Simulation summary

r2SCAN meta-GGA gives UCrGa₂ (#11) a volume of 17.0 Å³/atom. r2SCAN meta-GGA predicts that 237Np Mössbauer spectroscopy of UNpFeIr (#216) has a Np IS vs. NpAl₂ of -20 mm/s and a signed quadrupole coupling constant (QCC) of Np of 0.00 mm/s. r2SCAN meta-GGA gives HgZnS₂ (#160) an elastic constant C11 of 95.0 GPa, an elastic constant C12 of 47.0 GPa, an elastic constant C13 of 47.9 GPa, an elastic constant C33 of 123 GPa, an elastic constant C44 of 19.8 GPa and an elastic constant C14 of -8.8 GPa. r2SCAN meta-GGA gives TiTa₂Ru₃ (#123) an unsigned quadrupole coupling constant (QCC) of Ta of 167 MHz and a frequency of the uppermost Ta NQR line of 35.7 MHz. MACE-MPA-0 (machine-learned potential) gives SrY₄Rh₅ (#123) a second-order elastic constant C44 of 31.74 GPa, a VRH Poisson's ratio of 0.330, a longitudinal wave speed cL in a polycrystal of 4.271 km/s, a transverse acoustic velocity vT in polycrystalline form of 2.152 km/s and a Debye temperature from elastic constants of 260.4 K. r2SCAN meta-GGA predicts that YPdIn₃ (#62) has a density of states at the Fermi energy of 0.40 per eV per atom. PBEsol+DMFT predicts that Co₂Pt₂Ni (#44) has a largest screened d-shell local moment in the paramagnetic phase of 1.207 μ_B, an instantaneous d-shell moment (maximum over sites) of 1.761 μ_B and a mass enhancement m*/m of 2.613. r2SCAN+U predicts that LuWO4 (I41/a) has a net magnetization of 0.00 μB per atom. r2SCAN meta-GGA predicts that a (001)-oriented surface of Zn₂Si₂SbAs₃ (#5) (outermost layer half a plane of Sb, subsurface Zn) has a displacement of surface antimony atoms away from the middle of the slab of -0.11 Å. HSE06 hybrid DFT predicts that SrGa2(P2O7)2 (P-1) has a computed E_gap of 6.72 eV. r2SCAN meta-GGA gives Ti₅Zn₄Al (#123) a Ti–Zn nearest-neighbor distance of 2.78 Å and an Al–Al nearest-neighbor distance of 2.81 Å. r2SCAN meta-GGA gives ThPSe (#129) a free-carrier plasma frequency of 4.70 eV, a Fermi velocity vF (rms) of 9.30 ×10⁵ m/s, a ρ0λ product of 21.4 ×10⁻¹⁶ Ω m², a minimum plasma energy ħω_p of 0.92 eV, a highest plasma frequency ωp in any direction of 5.72 eV and a ρλ product along the best axis of 14.6 ×10⁻¹⁶ Ω m². r2SCAN+rVV10 gives the hexagonal Pt₂B(0001)/cubic CdSe(110) interface (remark: this method failed a lab check: work of separation) a work of separation of 1.44 J m-2. r2SCAN meta-GGA gives LaSc₄Zn₅ (#123) a ΔHf of -0.37 eV/atom. r2SCAN+U+rVV10 predicts that (H₃O)Cr(H₅O₂)F₅·2H₂O (#7) has a zz component of the Cr electric-field-gradient tensor in its principal axis system of 2.68 ×10²¹ V/m², an asymmetry parameter η of the Cr EFG tensor of 0.16, an unsigned quadrupole coupling constant (QCC) of Cr of 9.73 MHz and a frequency of the uppermost Cr NQR line of 4.89 MHz. r2SCAN meta-GGA predicts that EuEr2S4 (Pnma) has a net moment μ_net not counting the erbium 4f electrons of 0.00 μB per formula unit. HSE06 hybrid DFT gives interstitial H in α-SnSe (Pnma) a transition level ε(+1/-1) measured from the VBM of 0.84 eV and a transition level ε(+1/-1) measured down from the CBM of 0.20 eV. r2SCAN meta-GGA gives the (10-10) surface of Cu5In (P-62m) (4.0 Å film) a γ_surf of 1.63 J m-2. r2SCAN meta-GGA gives 193Ir Mössbauer spectroscopy of Mg₂NiIr₅B₂ (#127) a ⟨δ⟩ relative to Ir metal of -0.18 mm/s. r2SCAN meta-GGA gives Li4Ge5O12 (P-1) a computed E_gap of 3.89 eV. GFN1-xTB (tight binding) gives InGa₃P₃As (#160) (-1.5% equibiaxial strain in (0001)) a lowest zone-center optical phonon frequency (negative if imaginary) of 32.56 cm⁻¹. r2SCAN+rVV10 gives CrSiSe3 (R-3) an electron mass m* in the basal (ab) plane of 0.82 mₑ and an effective electron mass in the c direction of 3.1 mₑ. r2SCAN meta-GGA gives TiCoRhIr (#47) an ε2^inter(3 eV) of 30 and an ε2^inter(5 eV) of 8.0. r2SCAN meta-GGA predicts that Na₂ZnGe₂S₆ (#9) has a Froehlich coupling parameter of the electron polaron of 1.95, an electron polaron binding energy of 59 meV, an electron effective mass including polaronic renormalisation of 0.93 mₑ, a hole Fröhlich coupling constant of 2.94, a hole polaron binding energy of 89 meV and a m_pol (holes) of 2.9 mₑ. r2SCAN shifted to the HSE06 gap gives YBi(PO4)2 (I-4m2) a direct optical absorption onset E_onset at 1 μm⁻¹ of 6.24 eV, a computed onset energy in excess of the band gap Eg of 0.00 eV, a direct optical absorption onset E_onset at 10 μm⁻¹ of 6.39 eV, an α_dir(589 nm) of 0.00 per μm and an ideal solar conversion efficiency of a 0.5 micron thick PV cell without phonon-assisted absorption of 0.0 %. r2SCAN0 predicts that K₂BaIrO₄ (#119) has a maximum spin magnetic moment on a single atom of 1.781 μ_B. HSE06 hybrid DFT predicts that a Zr vacancy defect (Vac_Zr) in amorphous O₆₆.₆₇Zr₃₃.₃₃ (remark: this method missed its lab check; a learned potential made the glass) has a σ[ε_vert(-3→-4) − E_VBM] over sites of 0.31 eV and a σ[ε_vert(-4→-3) − E_VBM] over sites of 0.06 eV. r2SCAN+rVV10 gives Hg₃MnTe₄ (#215) an average partial charge on mercury by Bader partitioning of 0.18 e, an average partial charge on manganese by Bader partitioning of 0.96 e and an average partial charge on tellurium by Bader partitioning of -0.37 e. r2SCAN meta-GGA gives SnC (#136) (+0.5% strain applied along the [001] axis) an energy difference ΔE with respect to the unstrained lattice of 0.331 meV atom⁻¹ and a uniaxial stress (tension positive) of 1.255 GPa. HSE06 hybrid DFT gives ScSbSe (#129) (uniaxial [001] strain of +4.5%, laterally clamped) a N(E) within ~0.2 eV of EF of 0.358 states/eV per atom, an energy difference ΔE with respect to the unstrained lattice of 14.37 meV atom⁻¹ and a uniaxial stress (tension positive) of 4.049 GPa. r2SCAN meta-GGA gives neutral La on the Ga site (La_Ga) in La₂Ir₃Ga (#166) (24-atom supercell) a N(E) within ~0.4 eV of EF of 0.554 states/eV per atom. HSE06+D3 predicts that Se₂S (#5) has a lowest zone-center optical phonon frequency (negative if imaginary) of 85.24 cm⁻¹.